Simulation summary

Formula  Space group  System  Functional  Remark  Total (electronic + ionic) dielectric constant  expt.
Mo2Se3Te  P3m1, trigonal  (0001) plane strained biaxially by -2.4%  PBE+D3(BJ)  doubtful  16.7  -
GaAl3P4  Cm, monoclinic  +2.4% [010] uniaxial strain  GGA-PBEsol  -  11.3  -
Na2O  Fm-3m  -1.2% uniaxial strain along [111]  LDA  -  6.6  unstrained Na2O (Fm-3m): static permittivity 15 (at 450 MHz)
4H-SiC  P63mc, hexagonal  +1% [0001] uniaxial strain  r²SCAN  -  10.0  unstrained SiC (4H, P63mc): static permittivity 9.7 (300 K)
Cs2Na3C2N7  Cm, monoclinic  -  r²SCAN  -  7.0  -
3R-RhCuO2  -  (0001) plane strained biaxially by +1.5%  GGA-PBEsol  doubtful  13.1  -
rock-salt ZnO  -  -  GGA-PBE  -  30.3  ZnO (P63mc): static permittivity 8.2 (infrared value, clamped)
TlC4N3  P-1  -  r²SCAN  -  7.4  -
GaBP2  P3m1, trigonal  -  GGA-PBEsol  doubtful  11.2  -
V2O5  C2/c, monoclinic  -  r2SCAN+rVV10  -  98.1  V2O5 (Pmmn): static permittivity 13.84
KHoTi2O6  Pmn21  -  r²SCAN  -  162.9  -
anti-CdCl2-type Cs2O  -  (0001) plane strained biaxially by -2.4%  GGA-PBEsol  doubtful  11.4  -
Na2MgF4  Pbam  -  r²SCAN  -  5.6  -
cubic AlP  -  -1.5% [110] uniaxial strain  GGA-PBEsol  -  10.4  unstrained AlP (zincblende, F-43m): static permittivity 9.8 (298 K)
Rb2CuRhBr6  R-3  -  r2SCAN+rVV10  -  13.2  -
AgTlTe  Pnma, orthorhombic  -  r2SCAN+rVV10  -  38.1  -
MgLi2O2  P-3m1  -  PBE+D3(BJ)  -  8.5  -
SnSiO4  Pnc2, orthorhombic  -  GGA-PBE  -  15.1  -
TiSr2GeO6  P4/mmm, tetragonal  -  r²SCAN  -  118.7  -
CsN3  C2/m, monoclinic  -  r2SCAN+rVV10  -  6.0  -
AgAcO2  R-3m, rhombohedral  -  r2SCAN+rVV10  -  10.0  -
Ca2BN5  C2/m, monoclinic  -  HSE  -  7.5  -
TiSiO4  Cmmm, orthorhombic  -  LDA  doubtful  62.1  Ti0.5Si0.5O2 (alloy): static permittivity 23 (sol-gel film calcined at 600 C, 0.5 kHz to 13 MHz, approximate)
TiZrBa2O6  Fm-3m, cubic  -  GGA-PBEsol  -  119.3  -
HfNa2F6  P21/c, monoclinic  -  r²SCAN  -  7.5  -
PbSb2Te4  P-3m1, trigonal  -  r2SCAN+rVV10  -  98.2  -
AlGa4PAs4  Imm2, orthorhombic  -  GGA-PBEsol  doubtful  14.5  -
Ca5MgP4  Pnma  -  r2SCAN+rVV10  -  16.0  -
Ac2O2CN2  P-3m1, trigonal  -  r2SCAN+rVV10  -  11.4  -
Rb2SiF6  Fm-3m  -  r2SCAN+rVV10  -  4.3  -
CaHfF6  Fm-3m  -  r²SCAN  -  5.2  -
GaScYN3  P3m1, trigonal  -  GGA-PBE  -  58.0  -